## C$_{16}$H$_{16}$CuN$_2$S$_4$ (P2$_1$/c)
r2SCAN+rVV10 results
N 2p orbital occupancy per atom: 2.7
band center ε_2p − E$_{VBM}$ of occupied N states: -6.12 eV
H 1s orbital occupancy per atom: 0.7
band center ε_1s − E$_{VBM}$ of occupied H states: -6.75 eV
Cu 3d orbital occupancy per atom: 9.5
band center ε_3d − E$_{VBM}$ of occupied Cu states: -2.90 eV

## Rb$_2$PuF$_7$ (C2/c)
r2SCAN+U results
F 2p orbital occupancy per atom: 5.5
band center ε_2p − E$_{VBM}$ of occupied F states: -1.64 eV

## C$_{23}$H$_{22}$BrN$_3$O$_3$ (P1)
r2SCAN+rVV10 results
N 2p orbital occupancy per atom: 3.4
band center ε_2p − E$_{VBM}$ of occupied N states: -4.52 eV
Br 4p orbital occupancy per atom: 5.0
band center ε_4p − E$_{VBM}$ of occupied Br states: -2.45 eV

## Zr$_3$InS (C2/m)
DFT-r2SCAN results
S 3p orbital occupancy per atom: 4.4
normalized first moment of the occupied S 3p projected density of states about E$_F$: -5.85 eV

## BaCaLa2Co (P4/mmm)
DFT-r2SCAN results
Co 3d orbital occupancy per atom: 8.0
normalized first moment of the occupied Co 3d projected density of states about E$_F$: -1.66 eV

## BaPd$_6$Sb$_4$ (P$\bar{6}$m2)
DFT-r2SCAN results
Ba 5p orbital occupancy per atom: 6.0
normalized first moment of the occupied Ba 5p projected density of states about E$_F$: -13.51 eV
Pd 4d orbital occupancy per atom: 9.4
normalized first moment of the occupied Pd 4d projected density of states about E$_F$: -3.17 eV
Sb 5s orbital occupancy per atom: 1.6
normalized first moment of the occupied Sb 5s projected density of states about E$_F$: -9.94 eV

## Ti2Ta4Si3C3 (C2/c)
DFT-r2SCAN results
Ti 3d orbital occupancy per atom: 2.9
normalized first moment of the occupied Ti 3d projected density of states about E$_F$: -2.96 eV
Ta 5d orbital occupancy per atom: 4.0
normalized first moment of the occupied Ta 5d projected density of states about E$_F$: -3.79 eV
Si 3p orbital occupancy per atom: 2.8
normalized first moment of the occupied Si 3p projected density of states about E$_F$: -3.74 eV

## Chevrel-phase Mo$_3$Te$_4$
DFT-r2SCAN results
Mo 4d orbital occupancy per atom: 5.3
normalized first moment of the occupied Mo 4d projected density of states about E$_F$: -2.23 eV
Te 5s orbital occupancy per atom: 1.8
normalized first moment of the occupied Te 5s projected density of states about E$_F$: -11.20 eV
Te 5p orbital occupancy per atom: 4.2
normalized first moment of the occupied Te 5p projected density of states about E$_F$: -2.77 eV